Calculated properties

SrMg2In6 (Immm) / r2SCAN / distance to the convex hull: 40 meV atom⁻¹ / atomization energy per atom: 2.43 eV/atom / electronic density of states at the Fermi level N(E_F): 0.32 per eV per atom / band-structure Sommerfeld coefficient γ_band: 6.75 mJ/(mol K²) / mass per unit volume: 5.53 g/cm3
BeCdSi2As4 (I-4) / r2SCAN / lowest zone-center optical phonon frequency (negative if imaginary): 78.63 1/cm / orientation-averaged linear thermal expansion coefficient α_L(300 K): 5.729 ×10⁻⁶ K⁻¹ / mean Gruneisen parameter ⟨γ⟩ (300 K): 0.766 / isobaric heat capacity C_p at T = 300 K: 174.96 J/(mol K) / third-law entropy at 298.15 K: 220.08 J/(mol K)
Fe6GaSi (P4/mmm) / r2SCAN / entropy of lattice vibrations at 50 K: 8.8 J/(mol K) / entropy of lattice vibrations at 100 K: 47.2 J/(mol K) / entropy of lattice vibrations at 200 K: 137.6 J/(mol K) / entropy of lattice vibrations at 298 K: 205.6 J/(mol K) / entropy of lattice vibrations at 600 K: 337.6 J/(mol K) / entropy of lattice vibrations at 1000 K: 438.4 J/(mol K)
Cs2Pd2Au (R-3m) / r²SCAN+rVV10 / distance to the convex hull: 1 meV atom⁻¹ / atomization energy per atom: 2.99 eV/atom / electronic density of states at the Fermi level N(E_F): 0.52 per eV per atom / band-structure Sommerfeld coefficient γ_band: 6.15 mJ/(mol K²) / mass per unit volume: 5.62 g/cm3 / ΔE_f with SOC: -0.138 eV/atom
Sc3Pd4In (R-3m) / r2SCAN / distance to the convex hull: 2 meV atom⁻¹ / atomization energy per atom: 4.75 eV/atom / electronic density of states at the Fermi level N(E_F): 0.50 per eV per atom / band-structure Sommerfeld coefficient γ_band: 9.36 mJ/(mol K²) / mass per unit volume: 7.94 g/cm3
BaCa3Au (Pm-3m) / r2SCAN / distance to the convex hull: 26 meV atom⁻¹ / atomization energy per atom: 2.72 eV/atom / electronic density of states at the Fermi level N(E_F): 0.69 per eV per atom / band-structure Sommerfeld coefficient γ_band: 8.10 mJ/(mol K²) / mass per unit volume: 3.68 g/cm3 / ΔE_f with SOC: -0.382 eV/atom
Co2MnIn (P4/mmm) / r2SCAN / distance to the convex hull: 146 meV atom⁻¹ / atomization energy per atom: 3.74 eV/atom / electronic density of states at the Fermi level N(E_F): 0.57 per eV per atom / band-structure Sommerfeld coefficient γ_band: 5.40 mJ/(mol K²) / mass per unit volume: 8.85 g/cm3
HfNbV (Imma) / r2SCAN / distance to the convex hull: 66 meV atom⁻¹ / atomization energy per atom: 5.79 eV/atom / electronic density of states at the Fermi level N(E_F): 1.23 per eV per atom / band-structure Sommerfeld coefficient γ_band: 8.70 mJ/(mol K²) / mass per unit volume: 9.76 g/cm3 / ΔE_f with SOC: 0.031 eV/atom
HfInGa2 (I4/mmm) / PET-MAD, harmonic, on a structure that the potential relaxed and DFT didn't / ω_upper/ω_lower of the lowest phonon gap (MLIP, 1 if none): 1 / vibrational zero-point energy calculated with a machine learning force field: 22.8 meV atom⁻¹ / MLIP vibrational entropy S_vib at 298 K: 161.2 J/(mol K)
LiRh4In3 (I4/mmm) / r2SCAN / distance to the convex hull: 1 meV atom⁻¹ / atomization energy per atom: 4.30 eV/atom / electronic density of states at the Fermi level N(E_F): 0.33 per eV per atom / band-structure Sommerfeld coefficient γ_band: 6.24 mJ/(mol K²) / mass per unit volume: 10.15 g/cm3
WRe8C (Pmn21) / r²SCAN, quasi-harmonic to first order, at constant pressure, with the electrons' part, if any / C_p(300 K) from r2SCAN: 234 J/(mol K)
ZrTiBSe (R3m) / PBEsol+DMFT / linear specific heat coefficient γ: 4.796 mJ/(mol K²)
Sc2RuGa (P4/mmm) / r2SCAN / distance to the convex hull: 47 meV atom⁻¹ / atomization energy per atom: 4.96 eV/atom / electronic density of states at the Fermi level N(E_F): 0.43 per eV per atom / band-structure Sommerfeld coefficient γ_band: 4.04 mJ/(mol K²) / mass per unit volume: 6.24 g/cm3
MnRhIrAl (F-43m) / r2SCAN / distance to the convex hull: 20 meV atom⁻¹ / atomization energy per atom: 5.65 eV/atom / electronic density of states at the Fermi level N(E_F): 0.45 per eV per atom / band-structure Sommerfeld coefficient γ_band: 4.24 mJ/(mol K²) / mass per unit volume: 11.46 g/cm3 / ΔE_f with SOC: -0.792 eV/atom
BaIrZnAl2 (P4/mmm) / r2SCAN / distance to the convex hull: 67 meV atom⁻¹ / atomization energy per atom: 4.10 eV/atom / electronic density of states at the Fermi level N(E_F): 0.42 per eV per atom / band-structure Sommerfeld coefficient γ_band: 4.95 mJ/(mol K²) / mass per unit volume: 6.55 g/cm3 / ΔE_f with SOC: -0.534 eV/atom
ScCu7O12 (Im-3), on the lattice of YCu7O12 / PBEsol+DMFT / linear specific heat coefficient γ: 27.14 mJ/(mol K²)